DFT results

La6SbP2Se3 [C2/m] by r2SCAN+rVV10 -> formation energy relative to the convex hull 23 meV per atom, E_coh 5.65 eV atom⁻¹, total density of states (TDOS) at E_F 0.39 per eV per atom, bare linear specific-heat coefficient γ_b 10.9 mJ/(mol K²), D_calc 5.97 g cm⁻³, ΔE_f with SOC -2.036 eV atom⁻¹
CaRuSn2 [Cmcm] by DFT (r2SCAN) -> formation energy relative to the convex hull 14 meV per atom, E_coh 4.16 eV atom⁻¹, total density of states (TDOS) at E_F 0.51 per eV per atom, bare linear specific-heat coefficient γ_b 4.84 mJ/(mol K²), D_calc 7.03 g cm⁻³, ΔE_f with SOC -0.431 eV atom⁻¹
La2Pd3Sb [#194] by DFT (r2SCAN) -> formation energy relative to the convex hull 67 meV per atom, E_coh 4.78 eV atom⁻¹, total density of states (TDOS) at E_F 0.25 per eV per atom, bare linear specific-heat coefficient γ_b 3.60 mJ/(mol K²), D_calc 8.23 g cm⁻³, ΔE_f with SOC -0.995 eV atom⁻¹
SrPdGa2 [Cmcm] by DFT (r2SCAN) -> formation energy relative to the convex hull 41 meV per atom, E_coh 3.56 eV atom⁻¹, total density of states (TDOS) at E_F 0.45 per eV per atom, bare linear specific-heat coefficient γ_b 4.28 mJ/(mol K²), D_calc 6.36 g cm⁻³
Nb5Ge3C [#193] by DFT (r2SCAN) -> formation energy relative to the convex hull 0.0 meV per atom, E_coh 6.32 eV atom⁻¹, total density of states (TDOS) at E_F 0.38 per eV per atom, bare linear specific-heat coefficient γ_b 8.10 mJ/(mol K²), D_calc 8.36 g cm⁻³
Mg3Au4Zn [#123] by DFT (r2SCAN) -> formation energy relative to the convex hull 4 meV per atom, E_coh 3.05 eV atom⁻¹, total density of states (TDOS) at E_F 0.25 per eV per atom, bare linear specific-heat coefficient γ_b 4.72 mJ/(mol K²), D_calc 11.31 g cm⁻³, ΔE_f with SOC -0.522 eV atom⁻¹
Sr6MgPd [#38] by DFT (r2SCAN) -> formation energy relative to the convex hull 72 meV per atom, E_coh 2.21 eV atom⁻¹, total density of states (TDOS) at E_F 0.72 per eV per atom, bare linear specific-heat coefficient γ_b 13.60 mJ/(mol K²), D_calc 3.01 g cm⁻³
La3PtCu2In3 [#189] by DFT (r2SCAN) -> formation energy relative to the convex hull 54 meV per atom, E_coh 4.25 eV atom⁻¹, total density of states (TDOS) at E_F 0.65 per eV per atom, bare linear specific-heat coefficient γ_b 13.77 mJ/(mol K²), D_calc 8.40 g cm⁻³, ΔE_f with SOC -0.638 eV atom⁻¹
HfRh3Si2 [C2/m] by DFT (r2SCAN) -> formation energy relative to the convex hull 75 meV per atom, E_coh 6.26 eV atom⁻¹, total density of states (TDOS) at E_F 0.47 per eV per atom, bare linear specific-heat coefficient γ_b 6.72 mJ/(mol K²), D_calc 10.06 g cm⁻³, ΔE_f with SOC -0.923 eV atom⁻¹
Ru2TaGe [#139] by DFT (r2SCAN) -> formation energy relative to the convex hull 33 meV per atom, E_coh 6.51 eV atom⁻¹, total density of states (TDOS) at E_F 0.34 per eV per atom, bare linear specific-heat coefficient γ_b 3.16 mJ/(mol K²), D_calc 12.91 g cm⁻³, ΔE_f with SOC -0.401 eV atom⁻¹
Y3Mg3CuGe2 [#189] by DFT (r2SCAN) -> formation energy relative to the convex hull 0.0 meV per atom, E_coh 3.88 eV atom⁻¹, total density of states (TDOS) at E_F 0.20 per eV per atom, bare linear specific-heat coefficient γ_b 4.32 mJ/(mol K²), D_calc 4.71 g cm⁻³
Sr2Zn4In3Ga [P-4m2] by DFT (r2SCAN) -> formation energy relative to the convex hull 67 meV per atom, E_coh 2.31 eV atom⁻¹, total density of states (TDOS) at E_F 0.38 per eV per atom, bare linear specific-heat coefficient γ_b 9.0 mJ/(mol K²), D_calc 6.13 g cm⁻³